Heusler Ru2MnGa (space group No. 225) by DFT (r2SCAN) => root-mean-square displacement of Ru along one axis at 0 K 0.032 Å, root-mean-square displacement of Mn along one axis at 0 K 0.037 Å, root-mean-square displacement of Ga along one axis at 0 K 0.037 Å
Sm2NiMnO6 (space group P21/c) by r2SCAN+U => root-mean-square displacement of Sm along one axis at 0 K 0.031 Å, root-mean-square displacement of Ni along one axis at 0 K 0.037 Å, root-mean-square displacement of Mn along one axis at 0 K 0.033 Å, root-mean-square displacement of O along one axis at 0 K 0.054 Å
Ba3MgPt2O9 (space group P63/mmc) by DFT (r2SCAN) => root-mean-square displacement of Ba along one axis at 0 K 0.038 Å, root-mean-square displacement of Mg along one axis at 0 K 0.050 Å, root-mean-square displacement of Pt along one axis at 0 K 0.027 Å, root-mean-square displacement of O along one axis at 0 K 0.060 Å
MgCdS2 (space group No. 141) by DFT (r2SCAN) => root-mean-square displacement of Mg along one axis at 0 K 0.062 Å, root-mean-square displacement of Cd along one axis at 0 K 0.042 Å, root-mean-square displacement of S along one axis at 0 K 0.053 Å
C7H2NBr2Cl (space group No. 11) by r2SCAN+rVV10 => root-mean-square displacement of C along one axis at 0 K 0.064 Å, root-mean-square displacement of H along one axis at 0 K 0.136 Å, root-mean-square displacement of N along one axis at 0 K 0.085 Å, root-mean-square displacement of Br along one axis at 0 K 0.056 Å, root-mean-square displacement of Cl along one axis at 0 K 0.065 Å
ScP5 (space group No. 11) by DFT (r2SCAN) => root-mean-square displacement of Sc along one axis at 0 K 0.046 Å, root-mean-square displacement of P along one axis at 0 K 0.048 Å
La3MgAlS7 (space group No. 173) by DFT (r2SCAN) => root-mean-square displacement of La along one axis at 0 K 0.038 Å, root-mean-square displacement of Mg along one axis at 0 K 0.056 Å, root-mean-square displacement of Al along one axis at 0 K 0.051 Å, root-mean-square displacement of S along one axis at 0 K 0.052 Å
AmAsO4 (space group I41/a) by DFT (r2SCAN) => root-mean-square displacement of Am along one axis at 0 K 0.028 Å, root-mean-square displacement of As along one axis at 0 K 0.033 Å, root-mean-square displacement of O along one axis at 0 K 0.056 Å
BaMn(SO4)2 (space group No. 148) by r2SCAN+U => root-mean-square displacement of Ba along one axis at 0 K 0.039 Å, root-mean-square displacement of Mn along one axis at 0 K 0.046 Å, root-mean-square displacement of S along one axis at 0 K 0.043 Å, root-mean-square displacement of O along one axis at 0 K 0.063 Å
BaGeN2 (space group No. 64) by DFT (r2SCAN) => root-mean-square displacement of Ba along one axis at 0 K 0.038 Å, root-mean-square displacement of Ge along one axis at 0 K 0.036 Å, root-mean-square displacement of N along one axis at 0 K 0.060 Å
InGa3Sb4 (space group P-43m) by r2SCAN+rVV10 => root-mean-square displacement of In along one axis at 0 K 0.042 Å, root-mean-square displacement of Ga along one axis at 0 K 0.046 Å, root-mean-square displacement of Sb along one axis at 0 K 0.039 Å
Sr3Ga3Ge2TaO14 (space group No. 150) by DFT (r2SCAN) => root-mean-square displacement of Sr along one axis at 0 K 0.041 Å, root-mean-square displacement of Ga along one axis at 0 K 0.038 Å, root-mean-square displacement of Ge along one axis at 0 K 0.036 Å, root-mean-square displacement of Ta along one axis at 0 K 0.029 Å, root-mean-square displacement of O along one axis at 0 K 0.059 Å
Mg3CdTe4 (space group No. 115) by r2SCAN+rVV10 => root-mean-square displacement of Mg along one axis at 0 K 0.064 Å, root-mean-square displacement of Cd along one axis at 0 K 0.049 Å, root-mean-square displacement of Te along one axis at 0 K 0.044 Å
X1-Lu2SiO5 by DFT (r2SCAN) => root-mean-square displacement of Lu along one axis at 0 K 0.029 Å, root-mean-square displacement of Si along one axis at 0 K 0.039 Å, root-mean-square displacement of O along one axis at 0 K 0.054 Å
AgGaO2 (space group I-42d) by DFT (r2SCAN) => root-mean-square displacement of Ag along one axis at 0 K 0.054 Å, root-mean-square displacement of Ga along one axis at 0 K 0.040 Å, root-mean-square displacement of O along one axis at 0 K 0.060 Å
CuAuF6 (space group R-3) by DFT (r2SCAN) => root-mean-square displacement of Cu along one axis at 0 K 0.038 Å, root-mean-square displacement of Au along one axis at 0 K 0.030 Å, root-mean-square displacement of F along one axis at 0 K 0.066 Å
ReO2F3 (space group No. 14) by r2SCAN+rVV10 => root-mean-square displacement of Re along one axis at 0 K 0.034 Å, root-mean-square displacement of O along one axis at 0 K 0.066 Å, root-mean-square displacement of F along one axis at 0 K 0.065 Å
CaBi2S4 (space group No. 62) by r2SCAN+rVV10 => root-mean-square displacement of Ca along one axis at 0 K 0.055 Å, root-mean-square displacement of Bi along one axis at 0 K 0.037 Å, root-mean-square displacement of S along one axis at 0 K 0.055 Å
HT-clinoenstatite MgSiO3 by DFT (r2SCAN) => root-mean-square displacement of Mg along one axis at 0 K 0.050 Å, root-mean-square displacement of Si along one axis at 0 K 0.040 Å, root-mean-square displacement of O along one axis at 0 K 0.054 Å
InSiTe3 (space group No. 162) by r2SCAN+rVV10 => root-mean-square displacement of In along one axis at 0 K 0.046 Å, root-mean-square displacement of Si along one axis at 0 K 0.051 Å, root-mean-square displacement of Te along one axis at 0 K 0.042 Å
cubic perovskite BaSnO3 by DFT (r2SCAN) => root-mean-square displacement of Ba along one axis at 0 K 0.035 Å, root-mean-square displacement of Sn along one axis at 0 K 0.028 Å, root-mean-square displacement of O along one axis at 0 K 0.061 Å
NiAl2Cl8 (space group No. 15) by r2SCAN+U+rVV10 => root-mean-square displacement of Ni along one axis at 0 K 0.051 Å, root-mean-square displacement of Al along one axis at 0 K 0.057 Å, root-mean-square displacement of Cl along one axis at 0 K 0.064 Å
Sc4C3 (space group No. 220) by DFT (r2SCAN) => root-mean-square displacement of Sc along one axis at 0 K 0.041 Å, root-mean-square displacement of C along one axis at 0 K 0.061 Å
Ba6Te3Se2S (space group No. 12) by r2SCAN+rVV10 => root-mean-square displacement of Ba along one axis at 0 K 0.041 Å, root-mean-square displacement of Te along one axis at 0 K 0.042 Å, root-mean-square displacement of Se along one axis at 0 K 0.047 Å, root-mean-square displacement of S along one axis at 0 K 0.060 Å